Computed values

Compound; Symmetry; Functional; Result
Li2Mg3Si2; R3m; r²SCAN+rVV10; "cell volume V (hexagonal axes, 21 atoms) 382.0 Å³; volume per atom 18.19 Å³"
IrGe; Pnma; r²SCAN; cell volume V (8 atoms) 125.1 Å³
Sr2Sc2O5; P4/mmm; r²SCAN+D3(BJ); "cell volume V 128.3 Å³; number of formula units Z 1; volume per atom 14.26 Å³"
YPb3; Pm-3m; optB88-vdW; "cell volume V (4 atoms) 116.1 Å³; volume per atom 29.04 Å³"
NiMoF6; R-3; SOGGA; cell volume V (hexagonal axes, Z = 3) 300.4 Å³
GaAl2N3; P63mc; PET-OMat-S (machine-learned potential); "cell volume V 132.0 Å³; number of atoms in the cell 12"
ScAlIr2; P4/mmm; LDA; "cell volume V 57.46 Å³; number of formula units Z 1"
IrPtSi2; P21/m; GGA-PBEsol; "cell volume V 115.9 Å³; number of formula units Z 2"
C16 Zr2Ni; -; r²SCAN+D3; "cell volume V 215.8 Å³; number of atoms in the cell 12; volume per atom 17.98 Å³"
potassium aurate(III); Cmcm; r²SCAN; cell volume V (16 atoms) 305.1 Å³
TlScF6; R-3; r²SCAN; cell volume V (hexagonal axes, Z = 3) 367.0 Å³
K2PbSnSb2; P3m1; r²SCAN+rVV10; "cell volume V 219.5 Å³; number of formula units Z 1"
PI3Cl2; Pmmn; r²SCAN+D4; cell volume V (12 atoms) 457.9 Å³
LiMg8Zn8Si16P31; P1; LAK; cell volume V (64 atoms) 1293 Å³
Li3CuCl4; R3m; LDA; "cell volume V (hexagonal axes, 24 atoms) 450.9 Å³; volume per atom 18.79 Å³"
TaCo7; P4/mmm; PET-OMat-S (machine-learned potential); "cell volume V 92.26 Å³; number of atoms in the cell 8; volume per atom 11.53 Å³"